DFT results

At the r2SCAN level, In2Rh3Sc (Cmmm, No. 65) shows a states at the Fermi level of 0.29 per eV per atom.

According to r²SCAN+rVV10, Bi2Sc2Ba2P (I4/mmm, No. 139) has a states at the Fermi level per eV per atom of its element (Ba 5d) of 1.11, a states at the Fermi level per eV per atom of its element (Sc 3d) of 1.47, a states at the Fermi level per eV per atom of its element (Bi 6s) of 0.010, a states at the Fermi level per eV per atom of its element (Bi 6p) of 0.085 and a states at the Fermi level per eV per atom of its element (P 3p) of 0.092.